First-principles data

formula & space group & case & functional & lowest ω$_{opt}$(Γ) (< 0 if imaginary) [cm⁻¹] \\
\hline
SrBi$_{2}$O$_{6}$ & P-31m, no. 162 & constrained to the SrSb$_{2}$O$_{6}$ lattice & PET-OMat-S (machine-learned potential) & 69.28 \\